CrMn6P4 (P-6m2) / DFT (r2SCAN) / density of states at the Fermi level: 0.34 per eV per atom
Zr3TiN (Pm-3m) / DFT (r2SCAN) / density of states at the Fermi level: 0.58 per eV per atom
Ir₅Sn₆Bi (I4mm) / DFT (r2SCAN) / density of states at the Fermi level: 0.14 per eV per atom
Y₄GaC₂S (P6̄m2) / DFT (r2SCAN) / density of states at the Fermi level: 0.54 per eV per atom
Ag₃In₈Ga (Pm3̄m) / DFT (r2SCAN) / density of states at the Fermi level: 0.32 per eV per atom
Hf₂CuZn (Amm2) / DFT (r2SCAN) / density of states at the Fermi level: 0.88 per eV per atom
Ni₈Zn₂As (Immm) / DFT (r2SCAN) / density of states at the Fermi level: 0.75 per eV per atom
Ag₂AuSbSe₄ (I4̄) / r2SCAN+rVV10 / density of states at the Fermi level: 0.024 per eV per atom